Calculated properties

monoclinic Ag2Au2Zn7 [C2/m, no. 12]
functional: DFT (r2SCAN)
Vzz(Ag): 1.87 ×10²¹ V/m²
electric field gradient asymmetry η at the silver nucleus: 0.45